1. Pd2Ni3GeSi3 in #38: r2SCAN conventional cell volume (18 atoms) 232.7 Å³, volume per atom 12.93 Å³
2. Hf7ZrAl4 in #8: r2SCAN conventional cell volume 487.9 Å³, number of formula units Z 2
3. Mo2NiCo in #123: r²SCAN+rVV10 (remark: doubtful) conventional cell volume (4 atoms) 50.90 Å³, volume per atom 12.72 Å³
4. RhPd in R-3m: r2SCAN conventional cell volume (hexagonal axes) 171.7 Å³, number of formula units Z 6
5. Ga5AlN4Sb2 in #25: LDA conventional cell volume 181.2 Å³, number of atoms in the cell 12, volume per atom 15.10 Å³
6. La8Sb2Te4SeS in C2/m: PBEsol conventional cell volume (32 atoms) 998.5 Å³
7. KAuSe in #63: PBE conventional cell volume (Z = 4) 389.4 Å³, volume per atom 32.45 Å³
8. K2PbCdCl6 in #99: r²SCAN+rVV10 conventional cell volume (Z = 1) 318.2 Å³, volume per atom 31.82 Å³